Computed values

Al(111) on top of anatase-type TiO2(101) was studied in r2SCAN+rVV10 (remark: this method failed its lab check), where its work of separation equals 1.04 J/m², its work of adhesion (at most twice the metal's surface energy) equals 1.04 J/m² and its contact angle equals 89 degrees. Pt(001) on top of WO3(−101) was studied in r2SCAN+rVV10 (remark: this method failed a lab check: a work of adhesion's change between two substrates), where its work of separation equals 0.53 J/m², its work of adhesion (at most twice the metal's surface energy) equals 0.53 J/m² and its contact angle equals 142 degrees. Within r2SCAN+rVV10, P212121 As2O5(100) on I4/mmm La2O2Te(103) is found to have a work of separation of 1.49 J/m², a shortest distance across of 2.38 Å and an interface dipole of 2.43 eV. Pmc21 AlInN2(100) [wurtzite (11-20)] on Ibam SiS2(010) was studied in r2SCAN+rVV10, where its work of separation equals 0.525 J/m², its shortest distance across equals 2.60 Å and its interface dipole equals 1.26 eV. Pca21 HfO2(100) on Pnma GeS(001) was studied in r2SCAN+rVV10, where its work of separation equals 0.41 J/m², its shortest distance across equals 2.80 Å and its interface dipole equals 0.34 eV. F-43m InAs(110) on Ia-3 Lu2O3(110) was studied in r2SCAN+rVV10, where its work of separation equals 0.69 J/m², its shortest distance across equals 2.18 Å and its interface dipole equals 1.61 eV. Within r2SCAN+rVV10, R-3 ZnPdF6(01-12) on P42/nmc ZrO2(001) is found to have a work of separation of 1.13 J/m², a shortest distance across of 1.94 Å and an interface dipole of 0.79 eV. Within r2SCAN+rVV10, P6/mmm LaZn5(10-10) on F-43m AlAs(110) (remark: this method failed a lab check: work of separation) is found to have a work of separation of 1.84 J/m². Within r2SCAN+rVV10, I4/mmm Ca4Sb2O(001) on R-3c ZnCO3(10-14) is found to have a work of separation of 0.83 J/m², a shortest distance across of 2.32 Å and an interface dipole of -0.98 eV. Within r2SCAN+rVV10, I4/mmm Ba4Sb2O(101) on P-3m1 SrMg2Sb2(0001) is found to have a work of separation of 0.72 J/m², a shortest distance across of 1.90 Å and an interface dipole of -1.70 eV. F-43m TiCoSb(100) on P4mm BaTiO3(100), coincidence cell 3 was studied in r2SCAN+rVV10, where its work of separation equals 1.88 J/m², its shortest distance across equals 1.79 Å and its interface dipole equals -0.519 eV. Pnma YCuS2(100) on P42/mnm MgF2(110) was studied in r2SCAN+rVV10, where its work of separation equals 1.12 J/m², its shortest distance across equals 2.31 Å and its interface dipole equals 0.15 eV. Within r2SCAN+rVV10, Fd-3m Ge(110) on P-4m2 Ga2AsP(100) [zincblende (110)] is found to have a work of separation of 2.28 J/m², a shortest distance across of 2.36 Å and an interface dipole of 0.10 eV. Within r2SCAN+rVV10, Pb(111) on TiN(001) (rock salt structure) is found to have a work of separation of 0.94 J/m², a work of adhesion (at most twice the metal's surface energy) of 0.93 J/m² and a contact angle of 0 degrees. Pm-3m HfIr3(110) on Fd-3m MgAl2O4(110) was studied in r2SCAN+rVV10 (remark: this method failed a lab check: work of separation), where its work of separation equals 1.93 J/m². Within r2SCAN+rVV10, P4/nmm SnO(001) on F-43m CdSe(100) is found to have a work of separation of 0.270 J/m², a shortest distance across of 3.07 Å and an interface dipole of -0.839 eV. Fm-3m HfB12(100) on Cmc21 WP2(010) was studied in r2SCAN+rVV10, where its work of separation equals 1.96 J/m², its shortest distance across equals 1.88 Å and its contact potential equals -0.418 eV. Within r2SCAN+rVV10, Pm-3m MgPd(111) on P-3m1 NiTe2(0001) is found to have a work of separation of 1.70 J/m², a shortest distance across of 2.66 Å and a contact potential of -0.248 eV. Within r2SCAN+rVV10, R-3m CdCN2(01-12) on P-3m1 Ge2Sb2Te5(0001) is found to have a work of separation of 0.41 J/m², a shortest distance across of 3.12 Å and an interface dipole of 0.20 eV. Fm-3m Co2FeAl(110) on Pm-3m KMgH3(110) was studied in r2SCAN+rVV10 (remark: this method failed a lab check: work of separation), where its work of separation equals 1.36 J/m². P42/mnm CrO2(100) on Fm-3m Au(100) was studied in r2SCAN+rVV10, where its work of separation equals 1.20 J/m², its shortest distance across equals 2.17 Å and its contact potential equals 1.32 eV. Within r2SCAN+rVV10, Pnma Co2Si(101) on C2/m MgMoO4(110) (remark: this method failed a lab check: work of separation) is found to have a work of separation of 1.16 J/m². Within r2SCAN+rVV10, Fm-3m Al(110) on P-4m2 Ga2AsP(100) [zincblende (110)] (remark: this method failed a lab check: work of separation) is found to have a work of separation of 1.24 J/m². F-43m InP(110) on Pm-3m KTaO3(110) was studied in r2SCAN+rVV10, where its work of separation equals 0.93 J/m², its shortest distance across equals 2.25 Å and its interface dipole equals 1.25 eV.